Calculated properties

crystal	space group	system	method	remark	mean in-plane tensile surface stress [N/m]
Hg2ZnS3	No. 36	(110) slab, outermost layer S, subsurface HgZnS	r2SCAN	-	0.0
BaSn2O3	No. 15	(111) slab, outermost layer Sn, subsurface Ba	r2SCAN	-	0.4
ThPS	P4/nmm	(100) surface, ending in ThPS over ThPS	r2SCAN	-	0.5
Cd4TeSeS2	No. 121	(102) slab, outermost layer Cd, subsurface Cd2TeSeS2	r²SCAN+rVV10	-	0.3
BaIrGe3	No. 107	(100) slab, outermost layer BaIrGe3, subsurface BaIrGe3	r2SCAN	-	1.4
DyAgSe2	No. 19	(010) slab, outermost layer Se, subsurface Se and DyAg	r2SCAN	4f levels left out	-0.1
BaSi	Cmcm	(110) surface, ending in Ba over Si	r2SCAN	-	1.1
TbAu2Si2	I4/mmm	(101) surface, ending in half a plane of Tb over Au	r2SCAN	-	0.6
Heusler Rh2MnGe	No. 225	(110) slab, outermost layer Rh2MnGe, subsurface Rh2MnGe	r2SCAN	-	3.7
Ba	No. 229	(110) slab, outermost layer Ba, subsurface Ba	r2SCAN	-	0.0
Sr5Pd2In	I4/mcm	(101) surface, ending in half a plane of Sr over Sr and Pd	r2SCAN	-	0.4
BiCuMgS3	No. 11	(10-1) slab, outermost layer Bi, subsurface S	r2SCAN	-	-1.0